## tetragonal Ca2Pt4ZnGe3 (P-4m2)
r2SCAN results
states at Fermi level with spin-orbit coupling: 0.51 per eV per atom

## orthorhombic V6W5Ge (Immm)
r2SCAN results
states at Fermi level with spin-orbit coupling: 0.60 per eV per atom

## monoclinic Pt3Cu8 (C2/m)
r2SCAN results
states at Fermi level with spin-orbit coupling: 0.32 per eV per atom
cohesive energy with spin-orbit coupling: 4.37 eV/atom

## orthorhombic MnTh2N3 (Immm)
r2SCAN results
states at Fermi level with spin-orbit coupling: 0.25 per eV per atom

## Y4AuAl3 (P4/mmm)
r2SCAN results
states at Fermi level with spin-orbit coupling: 0.50 per eV per atom

## rhombohedral NiAu6Zn12 (R-3m)
r2SCAN results
states at Fermi level with spin-orbit coupling: 0.27 per eV per atom

## monoclinic Ti8MoBi2 (C2/m)
r2SCAN results
states at Fermi level with spin-orbit coupling: 0.60 per eV per atom

## cubic AgZn4Sn (F-43m)
r2SCAN results
states at Fermi level with spin-orbit coupling: 0.27 per eV per atom

## monoclinic FeIr2 (Cm)
r2SCAN results
states at Fermi level with spin-orbit coupling: 0.70 per eV per atom
cohesive energy with spin-orbit coupling: 5.90 eV/atom

## trigonal TiW2Se2S4 (P3m1)
r2SCAN+rVV10 results
states at Fermi level with spin-orbit coupling: 0.07 per eV per atom

## orthorhombic DyReB4 (Pbam)
r2SCAN results
states at Fermi level with spin-orbit coupling: 0.24 per eV per atom

## rhombohedral Sc3Te4 (R3m)
r2SCAN+rVV10 results
states at Fermi level with spin-orbit coupling: 0.34 per eV per atom

## tetragonal Hf2NbB2 (P4/mbm)
r2SCAN results
states at Fermi level with spin-orbit coupling: 0.73 per eV per atom
cohesive energy with spin-orbit coupling: 6.73 eV/atom

## NiCoMnTe3 (P21/m)
r2SCAN+rVV10 results
states at Fermi level with spin-orbit coupling: 0.39 per eV per atom

## tetragonal SrPdCuSbAs (P4/nmm)
r2SCAN results
states at Fermi level with spin-orbit coupling: 0.28 per eV per atom

## trigonal BaLaIn2Sn2 (P-3m1)
r2SCAN results
states at Fermi level with spin-orbit coupling: 0.38 per eV per atom

## orthorhombic MnIr3 (Pmmn)
r2SCAN results
states at Fermi level with spin-orbit coupling: 1.00 per eV per atom
cohesive energy with spin-orbit coupling: 5.80 eV/atom

## monoclinic K3Cd2PtO6 (C2/m)
r2SCAN results
states at Fermi level with spin-orbit coupling: 0.54 per eV per atom

## tetragonal NbMo4Ir5 (P4/mmm)
r2SCAN results
states at Fermi level with spin-orbit coupling: 0.56 per eV per atom

## tetragonal Hf2NiSi2 (P4/mbm)
r2SCAN results
states at Fermi level with spin-orbit coupling: 0.36 per eV per atom
cohesive energy with spin-orbit coupling: 5.97 eV/atom

## tetragonal Ni7GeSb2P2 (I4/mmm)
r2SCAN results
states at Fermi level with spin-orbit coupling: 0.41 per eV per atom

## tetragonal TiFe2Pt (P4/mmm)
r2SCAN results
states at Fermi level with spin-orbit coupling: 0.68 per eV per atom
cohesive energy with spin-orbit coupling: 5.17 eV/atom

## tetragonal Mg5GaSn (P4/mmm)
r2SCAN results
states at Fermi level with spin-orbit coupling: 0.26 per eV per atom

## orthorhombic Nb2Au2Al (Cmmm)
r2SCAN results
states at Fermi level with spin-orbit coupling: 0.68 per eV per atom

## tetragonal WFe4Ni15 (P4/mmm)
r2SCAN results
states at Fermi level with spin-orbit coupling: 0.59 per eV per atom
cohesive energy with spin-orbit coupling: 4.81 eV/atom

## tetragonal Hf3Sn (I4/mmm)
r2SCAN results
states at Fermi level with spin-orbit coupling: 0.58 per eV per atom

## orthorhombic CuPtS2 (Pmna)
r2SCAN results
states at Fermi level with spin-orbit coupling: 0.31 per eV per atom
cohesive energy with spin-orbit coupling: 4.10 eV/atom

## rhombohedral Ag2FeSn3Se8 (R-3m)
r2SCAN results
states at Fermi level with spin-orbit coupling: 0.28 per eV per atom

## monoclinic La12Ir5Pt2 (C2/m)
r2SCAN results
states at Fermi level with spin-orbit coupling: 0.79 per eV per atom
cohesive energy with spin-orbit coupling: 5.36 eV/atom

## V2NiPt6 (Fmmm)
r2SCAN results
states at Fermi level with spin-orbit coupling: 0.66 per eV per atom
cohesive energy with spin-orbit coupling: 5.42 eV/atom

## tetragonal EuYPb6 (P4/mmm)
r2SCAN results
states at Fermi level with spin-orbit coupling: 0.95 per eV per atom

## monoclinic K2PaUSe4 (P2/m)
r2SCAN+rVV10 results
states at Fermi level with spin-orbit coupling: 0.40 per eV per atom